Formula & Space group & Case & measured & Theory & Result \\
\hline
PbHfO$_4$ & Cmmm & - & - & r2SCAN & lowest optical phonon at the zone centre (negative if imaginary) 97.01 cm⁻¹; mean linear thermal expansion coefficient at 300 K 3.243 10⁻⁶/K; mean Grüneisen parameter at 300 K 0.714; heat capacity at constant pressure at 300 K 118.38 J/(mol K); entropy at 298.15 K 131.28 J/(mol K) \\
ZrSnO4 & I-4m2 & - & - & r2SCAN & isochoric heat capacity (50 K) 14.4 J/(mol K); isochoric heat capacity (100 K) 44.4 J/(mol K); isochoric heat capacity (200 K) 88.8 J/(mol K); isochoric heat capacity (298 K) 112.8 J/(mol K); isochoric heat capacity (600 K) 138.0 J/(mol K); isochoric heat capacity (1000 K) 145.2 J/(mol K) \\
PtLa$_2$As$_2$ & P6$_3$/mmc & - & - & r²SCAN+rVV10 & energy above hull 10 meV/atom; cohesive energy 5.74 eV/atom; states at Fermi level 0.13 per eV per atom; unenhanced Sommerfeld coefficient 1.50 mJ/(mol K²); density 8.23 g/cm³; formation energy with spin-orbit coupling -1.592 eV/atom \\
CoMn$_3$ & Immm & - & - & r2SCAN & energy above hull 46 meV/atom; cohesive energy 3.73 eV/atom; states at Fermi level 0.49 per eV per atom; unenhanced Sommerfeld coefficient 4.60 mJ/(mol K²); density 7.18 g/cm³ \\
Ni$_7$Ge & Fm$\bar{3}$m & - & - & PBEsol+DMFT & electronic heat capacity coefficient γ 84.40 mJ/(mol K²) \\
Zn$_6$AuCu$_3$ & P2$_1$/m & - & - & r2SCAN & energy above hull 36 meV/atom; cohesive energy 2.50 eV/atom; states at Fermi level 0.24 per eV per atom; unenhanced Sommerfeld coefficient 5.7 mJ/(mol K²); density 9.63 g/cm³; formation energy with spin-orbit coupling -0.114 eV/atom \\
MgMnSe$_2$O$_8$ & I$\bar{4}$m2 & - & - & r²SCAN+U & vibrational entropy (50 K) 18 J/(mol K); vibrational entropy (100 K) 67 J/(mol K); vibrational entropy (200 K) 168 J/(mol K); vibrational entropy (298 K) 250 J/(mol K); vibrational entropy (600 K) 424 J/(mol K); vibrational entropy (1000 K) 566 J/(mol K) \\
V$_5$Si & Cmmm & at 1.5 GPa & - & PBEsol+DMFT & electronic heat capacity coefficient γ 17.634 mJ/(mol K²) \\
Al$_4$Ta & I4/m & - & - & r2SCAN & energy above hull 106 meV/atom; cohesive energy 4.65 eV/atom; states at Fermi level 0.54 per eV per atom; unenhanced Sommerfeld coefficient 6.35 mJ/(mol K²); density 6.00 g/cm³; formation energy with spin-orbit coupling -0.188 eV/atom \\
CaZrRh & P4/nmm & - & - & r2SCAN & energy above hull 67 meV/atom; cohesive energy 4.92 eV/atom; states at Fermi level 1.09 per eV per atom; unenhanced Sommerfeld coefficient 7.68 mJ/(mol K²); density 5.24 g/cm³ \\
Ga$_2$In$_6$PtO$_8$ & Fm$\bar{3}$m & - & - & r2SCAN & isochoric heat capacity (50 K) 75 J/(mol K); isochoric heat capacity (100 K) 173 J/(mol K); isochoric heat capacity (200 K) 298 J/(mol K); isochoric heat capacity (298 K) 354 J/(mol K); isochoric heat capacity (600 K) 405 J/(mol K); isochoric heat capacity (1000 K) 416 J/(mol K) \\
Cs2Al2OSe3 & P-1 & - & - & r²SCAN, harmonic, at constant volume & harmonic heat capacity at 298 K by r2SCAN 176.8 J/(mol K) \\
LaMnAs2 & I4/mmm & - & - & r2SCAN & energy above hull 86 meV/atom; cohesive energy 4.28 eV/atom; states at Fermi level 0.68 per eV per atom; unenhanced Sommerfeld coefficient 6.44 mJ/(mol K²); density 6.40 g/cm³ \\
Ga$_2$AuIr$_2$MnTi$_2$ & Pmm2 & - & - & r2SCAN & energy above hull 150 meV/atom; cohesive energy 5.08 eV/atom; states at Fermi level 0.24 per eV per atom; unenhanced Sommerfeld coefficient 4.48 mJ/(mol K²); density 12.23 g/cm³; formation energy with spin-orbit coupling -0.586 eV/atom \\
Co4Al3Ge & Pmmm & - & - & PBEsol+DMFT & electronic heat capacity coefficient γ 31.368 mJ/(mol K²) \\
Ni$_8$ScCa$_3$ & R3m & - & - & r2SCAN & energy above hull 25 meV/atom; cohesive energy 4.15 eV/atom; states at Fermi level 0.94 per eV per atom; unenhanced Sommerfeld coefficient 26.8 mJ/(mol K²); density 6.02 g/cm³ \\
Sn$_2$MgAgSe$_4$ & P2/m & - & - & r2SCAN & energy above hull 48 meV/atom; cohesive energy 3.26 eV/atom; states at Fermi level 0.18 per eV per atom; unenhanced Sommerfeld coefficient 3.44 mJ/(mol K²); density 6.03 g/cm³; formation energy with spin-orbit coupling -0.597 eV/atom \\
PdRu2O6 & P321 & - & - & r2SCAN & energy above hull 38 meV/atom; cohesive energy 4.67 eV/atom; states at Fermi level 0.33 per eV per atom; unenhanced Sommerfeld coefficient 7.11 mJ/(mol K²); density 7.19 g/cm³ \\
CaRe$_3$(OH)$_3$S$_4$·3H$_2$O & P$\bar{3}$ & - & - & r²SCAN+rVV10 & isochoric heat capacity (50 K) 55 J/(mol K); isochoric heat capacity (100 K) 147 J/(mol K); isochoric heat capacity (200 K) 283 J/(mol K); isochoric heat capacity (298 K) 354 J/(mol K); isochoric heat capacity (600 K) 442 J/(mol K); isochoric heat capacity (1000 K) 488 J/(mol K) \\
RuRhNi2Cu8 & I4/mmm & - & - & PBEsol+DMFT & electronic heat capacity coefficient γ 39.20 mJ/(mol K²) \\
NiSb2 & - & - & - & r2SCAN & volume change on forming from the elements -14.0 %; heat of formation -56.4 kJ/mol; energy above competing phases -6.6 kJ/mol; Young's modulus 124 GPa; bulk modulus 96 GPa; shear modulus 48 GPa \\
Sc$_2$S$_2$Se & Immm & - & - & PET-OMAD-S (machine-learned potential) & lowest optical phonon at the zone centre (negative if imaginary) 67.19 cm⁻¹; mean linear thermal expansion coefficient at 300 K 9.594 10⁻⁶/K; mean Grüneisen parameter at 300 K 0.852; heat capacity at constant pressure at 300 K 115.00 J/(mol K); entropy at 298.15 K 149.85 J/(mol K) \\
RuMoTi$_6$ & I4/mmm & - & - & r2SCAN & energy above hull 50 meV/atom; cohesive energy 5.20 eV/atom; states at Fermi level 0.83 per eV per atom; unenhanced Sommerfeld coefficient 15.76 mJ/(mol K²); density 6.17 g/cm³ \\
GeO & Pmn2$_1$ & - & GeO (phase not stated): standard entropy 50 J/(mol K) (298 K) & r²SCAN+rVV10 & vibrational entropy (50 K) 5.4 J/(mol K); vibrational entropy (100 K) 15.2 J/(mol K); vibrational entropy (200 K) 34.2 J/(mol K); vibrational entropy (298 K) 49.2 J/(mol K); vibrational entropy (600 K) 80.4 J/(mol K); vibrational entropy (1000 K) 105.0 J/(mol K) \\